First-principles data

[DFT (r2SCAN)] Ba2As6O11 (space group P1): effective mass of holes at 13° to the b-axis = 3.3 m0, valence-band hole effective mass at an angle of 18° to the reciprocal axis a* = 4.9 m0, hole effective mass at 15 degrees from the direction perpendicular to the ab plane = 19 m0
[r²SCAN+rVV10] C3H10NO3P (space group P21): hole effective mass along the b axis = 8.0 m0
[r²SCAN+rVV10] CsSrGaSe₃ (space group Cmcm): hole mass along the a-axis = 0.39 m0, hole effective mass along the b axis = 5.0 m0, hole effective mass along [001] = 29 m0
[DFT (r2SCAN)] TaNbO₄ (space group C2/m): hole effective mass along the b axis = 1.2 m0, hole effective mass at 21 degrees from the direction perpendicular to the ab plane = 2.6 m0, effective mass of holes in the [101̄] direction = 7.7 m0
[r²SCAN+U+rVV10] KCaTiCl₆ (space group C2/c): m* of holes at 4° from the a-axis = 7.5 m0, hole effective mass at 4 degrees from the direction perpendicular to the ab plane = 39 m0, hole effective mass along the b axis = 46 m0
[DFT (r2SCAN)] Tl₂Ni(CN)₄ (space group P2₁/c): hole effective mass along the b axis = 2.6 m0, hole effective mass at 7 degrees from the direction perpendicular to the ab plane = 5.3 m0, m* of holes at 7° from the a-axis = 6.0 m0
[r²SCAN+rVV10] Cs₂Rb₂HgSb₂ (space group R3̄m): hole effective mass mh* in the (001) plane = 1.9 m0, hole effective mass along [001] = 37 m0
[r²SCAN+U] CuCo₃(PO₄)₄ (space group Pm): hole effective mass along the b axis = 1.6 m0, hole effective mass at 2 degrees from the direction perpendicular to the ab plane = 6.0 m0, m* of holes at 2° from the a-axis = 15 m0
[r²SCAN+U] SrFePuO₆ (space group P3̄1c): hole effective mass mh* in the (001) plane = 5.5 m0, hole effective mass along [001] = 16 m0
[r²SCAN+rVV10] Ba(H₂Se)(SeH)₂ (space group Pmc2₁): hole mass along the a-axis = 2.0 m0, hole effective mass along [001] = 2.2 m0, hole effective mass along the b axis = 5.0 m0
[DFT (r2SCAN)] CsBiF₄ (space group Cmcm): hole mass along the a-axis = 0.44 m0, hole effective mass along [001] = 0.75 m0
[r²SCAN+rVV10] C₅H₇N₃O₂ (space group P1̄): effective mass of holes at 11° to the b-axis = 1.8 m0, m* of holes at 5° from the a-axis = 6.8 m0
[r²SCAN+rVV10] PtSe₂ (space group R3̄m): hole effective mass mh* in the (001) plane = 1.4 m0, hole effective mass along [001] = 0.41 m0
[r²SCAN+rVV10] Li₂IBr (space group P3m1): hole effective mass mh* in the (001) plane = 1.1 m0, hole effective mass along [001] = 30 m0
[DFT (r2SCAN)] NiC4N6 (space group P42/mnm): hole effective mass mh* in the (001) plane = 4.7 m0, hole effective mass along [001] = 1.6 m0
[r²SCAN+rVV10] C₁₂H₁₂NaO₁₂Y (space group C222₁): hole effective mass along [001] = 1.0 m0
[r²SCAN+rVV10] PbCe₂Cl₂ (space group P3̄m1): hole effective mass mh* in the (001) plane = 1.1 m0, hole effective mass along [001] = 7.4 m0
[DFT (r2SCAN)] K₃AgF₇ (space group Cm): hole effective mass along the b axis = 25 m0, m* of holes at 9° from the a-axis = 38 m0
[DFT (r2SCAN)] RaMg₂(AsO₄)₂ (space group R3̄): hole effective mass mh* in the (001) plane = 3.1 m0, hole effective mass along [001] = 3.0 m0
[DFT (r2SCAN)] ScAsO₃ (space group R3m): hole effective mass mh* in the (001) plane = 1.8 m0, hole effective mass along [001] = 6.0 m0
[r²SCAN+rVV10] C₁₆H₂₁N₃ (space group Cc): hole effective mass along the b axis = 50 m0
[r²SCAN+U] UOCl₂ (space group Pbam): hole effective mass along [001] = 22 m0
[r²SCAN+rVV10] Pb3S2Cl2 (space group C2/m): hole effective mass at 14 degrees from the direction perpendicular to the ab plane = 0.29 m0, hole effective mass along the b axis = 1.2 m0, m* of holes at 14° from the a-axis = 1.2 m0
[r²SCAN+rVV10] Ra₂PuS₆ (space group P4₂/nmc): hole effective mass mh* in the (001) plane = 1.6 m0
[r²SCAN+rVV10] ZrP₂S₆ (space group R3): hole effective mass mh* in the (001) plane = 1.2 m0, hole effective mass along [001] = 7.4 m0
[r²SCAN+rVV10] Rb₂ErPuTe₄ (space group P2/m): m* of holes at 3° from the a-axis = 0.51 m0, hole effective mass along the b axis = 2.1 m0, hole effective mass at 3 degrees from the direction perpendicular to the ab plane = 6.3 m0
[r²SCAN+U] PbFe(SeO4)2 (space group C2/m): hole effective mass along [001] = 7.1 m0
[DFT (r2SCAN)] Ca₆N₃HBr₂ (space group P3̄m1): hole effective mass mh* in the (001) plane = 4.5 m0
[r²SCAN+U] Ca₂BeMnO₅ (space group Cmc2₁): hole mass along the a-axis = 1.3 m0, hole effective mass along [001] = 4.7 m0, hole effective mass along the b axis = 6.4 m0
[r²SCAN+U] K₂Mn₃V₂O₈(CO₃) (space group P6₃/m): hole effective mass mh* in the (001) plane = 3.2 m0
[r²SCAN+rVV10] Fr₂NbOCl₅ (space group I4mm): hole effective mass mh* in the (001) plane = 2.9 m0, hole effective mass along [001] = 3.9 m0
[r²SCAN+rVV10] Sr₂CaBr₆ (space group P4₂/mnm): hole effective mass mh* in the (001) plane = 1.9 m0, hole effective mass along [001] = 2.4 m0